{"compound": "Nd6WO12", "space_group": "R-3", "method": "HSE06", "remark": "4f levels left out", "calculated smallest direct gap [eV]": 4.46, "calculated band gap in the presence of spin-orbit coupling [eV]": 4.28, "calculated minimum direct band gap with spin-orbit coupling [eV]": 4.33}
{"compound": "Ba3MgTa2O9", "space_group": "P-3m1", "method": "PBEsol", "calculated smallest direct gap [eV]": 3.51}
{"compound": "KBa2NpO5", "space_group": "Immm", "method": "HSE06", "calculated smallest direct gap [eV]": 2.99}
{"compound": "NaLiTb2Se4", "space_group": "Imma", "method": "HSE06", "remark": "4f levels left out", "calculated smallest direct gap [eV]": 2.40}